First-principles data

crystal; space group; theory; result
Al₃GaN₂Sb₂; P3m1, trigonal; r²SCAN; "unit cell volume 146.6 Å³; number of formula units Z 1; volume per atom 18.32 Å³"
Pd6Au5S; Immm; r²SCAN; "unit cell volume 385.2 Å³; number of formula units Z 2"
Ag₃Pd₄; Immm, orthorhombic; GGA-PBEsol; unit cell volume (14 atoms) 215.2 Å³
C₆H₂₁AlN₃P; Cc, monoclinic; PET-OMAD-S+D3(BJ) (machine-learned potential); "unit cell volume 1098 Å³; number of atoms in the cell 128; volume per atom 8.578 Å³"